Simulation summary

| formula | symmetry | method | remark | result |
|---|---|---|---|---|
| Cd2SSe | P3m1 | r2SCAN | - | volume of the unit cell 108.0 Å³; number of formula units Z 1 |
| HfZr2PbO8 | I-42m | AM05 | - | volume of the unit cell 276.5 Å³; number of atoms in the cell 24; volume per atom 11.52 Å³ |
| Cd2SnGeAs4 | I-4 | r2SCAN | - | volume of the unit cell (16 atoms) 429.0 Å³; volume per atom 26.81 Å³ |
| ZnAl2SiO6 | R3 | BLYP | - | volume of the unit cell (hexagonal axes, 30 atoms) 276.3 Å³ |
| RbSc2SbSe5 | P2_1/m | r2SCAN+rVV10 | - | volume of the unit cell 505.3 Å³; number of formula units Z 2; volume per atom 28.07 Å³ |
| NaLiB2C2 | Pmm2 | LAK | - | volume of the unit cell 52.34 Å³; number of formula units Z 1 |
| Ir3Co2 | Cmmm | r2SCAN | doubtful | volume of the unit cell 129.9 Å³; number of formula units Z 2 |
| LaHg2Zn | Fm-3m | BLYP | - | volume of the unit cell (16 atoms) 430.7 Å³; volume per atom 26.92 Å³ |